With hybrid DFT (HSE06), we obtain for ordered LiIn₀.₅Al₀.₅S₂ (Pc, monoclinic) a theoretical direct band gap of 4.03 eV.